DFT results

| formula | symmetry | system | theory | Seebeck coefficient S at T = 300 K and doping concentration 1e+18 cm⁻³ [μV/K] | Seebeck coefficient S at T = 300 K and doping concentration 1e+19 cm⁻³ [μV/K] | Seebeck coefficient S at T = 300 K and doping concentration 1e+20 cm⁻³ [μV/K] | Seebeck coefficient S at T = 300 K and doping concentration 1e+21 cm⁻³ [μV/K] |
|---|---|---|---|---|---|---|---|
| Bi2TeS5 | Cmcm | holes | HSE06 with spin–orbit coupling | 533 | 339 | 168 | 45 |